When SrLaPt₂P₂ (P3̄m1, trigonal) is calculated with DFT-r2SCAN, the bulk modulus is 104 GPa.
When the (La_Nb + Nb_La) defect complex in La₃NbO₇ (Cmcm, orthorhombic) (charge: 0) is calculated with DFT-r2SCAN, the energy to exchange two nearby atoms is 2.26 eV.
When the ScCoC₂(001) surface (P4/nmm, tetragonal) (ScC termination above C) is calculated with DFT-r2SCAN, the outer atoms move out from slab middle (C) is 0.03 Å and the outer atoms move out from slab middle (Sc) is -0.10 Å.
When NaMg₂RuH₇ (P6₃/mmc, hexagonal) is calculated with DFT-r2SCAN, the mean Bader charge (Na) is 0.85 e, the mean Bader charge (Mg) is 1.69 e, the mean Bader charge (Ru) is -0.32 e and the mean Bader charge (H) is -0.56 e.
When BeCd3Te4 (P-4m2) is calculated with DFT-PBEsol, the energy of formation is -0.33 eV/atom.
When Mn5Ti3O16 (Cm) is calculated with r²SCAN+U, the electron mass (at 2° from a) is 1.7 m_e, the electron mass (along b) is 2.8 m_e and the electron mass (at 2° from the normal to the ab plane) is 16 m_e.
When MnGa₂AlS₆ (C2/c, monoclinic) is calculated with DFT-r2SCAN, the distance to the next valence band of its spin is 0.07 eV.
We ran DFT-r2SCAN on Li₅AlCl₈ (Cmmm, orthorhombic) and found that its electron mass (along c) is 0.74 m_e, its electron mass (along a) is 0.85 m_e and its electron mass (along b) is 1.9 m_e.